DFT results

When Fe2RbCsSe4 in C2 is calculated with r²SCAN+rVV10 shifted to the HSE06 gap, the theoretical absorption threshold measured from the band-gap energy is 0.29 eV, the direct absorption edge (α = 10 μm⁻¹) is 2.73 eV, the direct contribution to the absorption coefficient at 589 nm is 0.00 per μm and the η_max of an ideal 0.5 μm thick solar cell (direct transitions only) is 12.7 %. When Hf2AgTeO8 in Cmmm is calculated with r²SCAN shifted to the HSE06 gap, the theoretical absorption threshold measured from the band-gap energy is 0.13 eV, the direct absorption edge (α = 10 μm⁻¹) is 2.26 eV, the direct contribution to the absorption coefficient at 589 nm is 0.00 per μm and the η_max of an ideal 0.5 μm thick solar cell (direct transitions only) is 16.0 %. We ran r²SCAN shifted to the HSE06 gap on PuLiSe2 in R-3m and found that its theoretical absorption threshold measured from the band-gap energy is 0.97 eV, its direct absorption edge (α = 10 μm⁻¹) is 2.47 eV, its direct contribution to the absorption coefficient at 589 nm is 0.00 per μm and its η_max of an ideal 0.5 μm thick solar cell (direct transitions only) is 8.6 %. When CuLi2O2F in C2/m is calculated with r²SCAN shifted to the HSE06 gap, the theoretical absorption threshold measured from the band-gap energy is 0.44 eV, the direct absorption edge (α = 10 μm⁻¹) is 3.40 eV, the direct contribution to the absorption coefficient at 589 nm is 0.00 per μm and the η_max of an ideal 0.5 μm thick solar cell (direct transitions only) is 4.1 %.